ZnBr2 (I41/acd, #142) by LAK -> unit cell volume 2879 Å³, number of formula units Z 32, volume per atom 29.99 Å³
MnCoSi (Pnma, #62) by MACE-MPA-0 (machine-learned potential) -> cell volume 143.5 Å³, number of formula units Z 4
Cr2N (P-31m, #162) by DFT-r2SCAN -> unit cell volume 93.96 Å³, number of formula units Z 3
Bi3InO4Se2 (Amm2, #38) by DFT-PBEsol -> volume of the conventional unit cell 354.2 Å³, number of atoms in the cell 20
SnTaS2 (P63/mmc, #194) by r²SCAN+rVV10 -> conventional cell volume (8 atoms) 165.8 Å³
zincblende CdTe (F-43m, #216) by MACE-MPA-0 (machine-learned potential) -> unit-cell volume 294.6 Å³, number of atoms in the cell 8
LuSeF (P4/nmm) by rev-vdW-DF2 -> unit-cell volume 100.9 Å³, number of formula units Z 2
ScWN3 (R3c) by DFT-r2SCAN -> conventional cell volume (hexagonal axes, 30 atoms) 346.8 Å³, volume per atom 11.56 Å³